Co4Fe (R-3m, #166)
functional: PBEsol+DMFT
γel: 69.50 mJ/(mol K²)